DFT results

Within r2SCAN meta-GGA, cubic Sr<sub>6</sub>BiO<sub>8</sub> (No. 225) is found to have an absorption cross section per unit volume of a small sphere in water from 400 to 700 nm of 2.7 μm²/μm³ and an absorption cross section per unit volume of a small sphere in water from 700 to 1350 nm of 0.24 μm²/μm³. monoclinic C<sub>15</sub>H<sub>20</sub>N<sub>2</sub>O<sub>2</sub> (No. 5) was studied in r2SCAN+rVV10, where its hull distance equals 146 meV/atom, its cohesive energy (E<sub>coh</sub>) equals 4.73 eV per atom and its mass per unit volume equals 1.30 g/cm³. rhombohedral ordered In<sub>0.5</sub>Al<sub>0.5</sub>Sb (No. 160) was studied in SevenNet-0 (machine-learned potential), where its frequency of the lowest Γ-point optical mode (negative values denote imaginary frequencies) equals 29.67 cm^-1. Within r2SCAN+U shifted to the HSE06 gap, triclinic Fe<sub>3</sub>TiO<sub>6</sub> (No. 1) is found to have a refractive index for 589 nm light polarised at an angle of 34° to the b-axis of 2.00, a refractive index (589 nm, 45° from c) of 2.45 and a n(589 nm) at 21° from the a axis of 2.51. orthorhombic Ta<sub>4</sub>WMoPt<sub>2</sub> (No. 38) was studied in PBEsol+DMFT, where its computed E<sub>gap</sub> equals 0.00 eV. trigonal Sr<sub>2</sub>AuIn<sub>6</sub> (No. 164) was studied in r2SCAN meta-GGA, where its DOS within ~0.4 eV of E<sub>F</sub> equals 0.484 states/eV per atom. Within r2SCAN meta-GGA, orthorhombic LuOs<sub>2</sub>Al<sub>10</sub> (No. 63) is found to have an ε<sub>2</sub>^inter(0.5 eV) of 40, an ε<sub>2</sub>^inter(0.75 eV) of 28, an ε<sub>2</sub>^inter(1 eV) of 32, an ε<sub>2</sub>^inter(1.25 eV) of 30, an ε<sub>2</sub>^inter(1.5 eV) of 25 and an ε<sub>2</sub>^inter(2 eV) of 29. Within r2SCAN+rVV10, Bi3SbTe6 (R3m) is found to have a computed E<sub>gap</sub> of 0.57 eV.